Nb2CSi [Pmm2]
functional: HSE06
minimum optical phonon frequency ω_min at the Γ point (imaginary modes negative): 121.2 cm-1

Pa2O2SeS2 [R-3m]
functional: HSE06
calculated 1L band gap: 1.58 eV

dihafnium silicide [I4/mcm]
functional: rev-vdW-DF2
minimum optical phonon frequency ω_min at the Γ point (imaginary modes negative): 113.9 cm-1

MgLi2SiTe4 [I-42m], +2% uniaxial strain along [100]
functional: r²SCAN
low-frequency dielectric constant: 7.8

barium hexafluorozirconate [P21/c], temperature: 300 K
functional: r²SCAN
median mean free path of heat-carrying phonons: 4.7 nm
median vg of heat-carrying phonons: 1.8 km/s
τ_median of heat-conducting phonons: 2.7 ps

MoAs2Te2 [P3m1], wavelength: 630, thickness: 500, diameter: 5, bias: 0, gap: HSE06, bands: semilocal
functional: a photodiode's simulation (drift-diffusion, with HSE06's gap and AMSET on r2SCAN's bands)
quantum efficiency η at λ = 630 nm: 100 %
saturation current density J_sat: 848.6 A/cm²

Mo2SeTe3 [Pm], -3% axial strain in the [100] direction
functional: r2SCAN+D3(BJ)
remark: without LO-TO splitting
highest phonon wavenumber at q = 0 (without LO–TO splitting): 317 cm-1

amorphous Al52B25Si23 oxide
functional: r2SCAN+rVV10
remark: a learned potential made the glass
clamped-ion relative permittivity: 2.44
zero-frequency dielectric constant: 5.76